[r2SCAN] MgCuAl2 [Cmcm], neutral Cu vacancy, Cu-rich: ΔEf = 1.29 eV
[PET-OMAD-S (machine-learned potential)] BaCaGaIr [R3m, #160], neutral Ga-on-Ir antisite defect (Ga_Ir), 28-atom cell, chemical potentials of the pure elements: ΔEf = 0.20 eV
[r2SCAN+rVV10] CdSc₂Te₄ [Fd3̄m, #227], neutral Cd vacancy (V_Cd), μ_Cd at the Cd-rich limit: ΔEf = 1.78 eV
[r2SCAN] AlAuLu [P31m, #157], neutral Lu vacancy (V_Lu), 27-atom cell, chemical potentials of the pure elements: ΔEf = 3.32 eV
[r2SCAN] AgBaFSe [P4/nmm, #129], neutral Ag vacancy (V_Ag), μ_Ag at the Ag-rich limit: ΔEf = 0.87 eV
[PET-OMat-S (machine-learned potential)] cesium hexachloroantimonate (CsSbCl₆) [R3̄, #148], neutral Cl vacancy (V_Cl), 32-atom cell, chemical potentials of the pure elements: ΔEf = 1.26 eV
[TM] Li2HgSiSe4 [I-42m], neutral Hg-on-Si antisite, 32-atom cell, from the pure elements (remark: doubtful: it includes the strain energy of another functional's geometry): ΔEf = 3.22 eV
[PET-OMat-S (machine-learned potential)] BiSc₂Se [R3m, #160], neutral Se vacancy (V_Se), 28-atom cell, chemical potentials of the pure elements: ΔEf = 4.09 eV
[r2SCAN] Cu3AsS4 [Pmn21], neutral Cu vacancy, site 4b at 0.25 0.33 0.5, Cu-rich: ΔEf = 0.47 eV
[r2SCAN+rVV10] C₂₂H₂₄N₄NiO₈ [P1̄, #2], neutral O vacancy (V_O), 2i, frac. coords. 0.16 0.53 0.09, μ_O at the O-rich limit: ΔEf = 3.41 eV
[r2SCAN] Ag15Cd4O20 [R3], neutral O vacancy, O-rich: ΔEf = 0.50 eV
[N12] TiMnFePt [F-43m], neutral Pt-on-Fe antisite, 32-atom cell, from the pure elements (remark: doubtful: it includes the strain energy of another functional's geometry): ΔEf = -0.41 eV